DFT results

crystal; symmetry; theory; unit cell volume [Å³]; number of atoms in the cell
ReTaTe4; Pmmn, No. 59; rev-vdW-DF2; 309.6; 12